First-principles data

## Hf2TaC3 (space group No. 71)
DFT-PBE results
unit cell volume: 144.4 Å³
number of formula units Z: 2

## Ti4Ru2CN (space group P-3m1)
SevenNet-0 (machine-learned potential) results
unit cell volume (8 atoms): 102.9 Å³
volume per atom: 12.86 Å³

## W3MoO12 (space group Pmm2)
CHGNet 0.3.0 (machine-learned potential) results
volume of the conventional unit cell: 231.7 Å³
number of formula units Z: 1

## GaWCl6 (space group No. 216)
DFT-r2SCAN results
unit cell volume (Z = 4): 898.4 Å³
volume per atom: 28.07 Å³

## Ti2ZrPb3S9 (space group No. 164)
DFT-PBE results
volume of the unit cell (Z = 1): 356.0 Å³

## TiBe (space group Pm-3m)
DFT-r2SCAN results
unit-cell volume (Z = 1): 25.10 Å³
volume per atom: 12.55 Å³

## W2YLaN6 (space group No. 38)
DFT-r2SCAN results
cell volume (20 atoms): 289.6 Å³

## GaCr2Ge (space group No. 129)
DFT-r2SCAN results
volume of the conventional unit cell (80 atoms): 1205 Å³